Ni₉ZnO₁₀ (P1̄) by HSE06, on the structure from r2SCAN+U, of the electrons alone, at long wavelengths → optical birefringence 0.005, refr. index 2.240
chalcopyrite BeSiAs₂ by r2SCANh, of the electrons alone, at long wavelengths → optical birefringence 0.016, refr. index 3.025
TiPoO₄ (P2₁) by r2SCANh, of the electrons alone, at long wavelengths → optical birefringence 0.195, refr. index 2.491
aluminum(III) oxide (Pnnm) by r2SCAN, of the electrons alone, at long wavelengths → optical birefringence 0.004, refr. index 1.689 [observed: Al2O3 (corundum, R-3c): size of the birefringence = 0.008 (single crystal, visible); Al2O3 (ruby, R-3c): refractive index = 1.77 (ruby)]